Simulation summary

Fe2NiIrPt (Cm, no. 8)
functional: DFT (r2SCAN)
cell volume V (Z = 2): 131.2 Å³

Nd5NSe4 (R-3m, no. 166)
functional: DFT (r2SCAN)
cell volume (hexagonal axes): 733.5 Å³
number of formula units Z: 3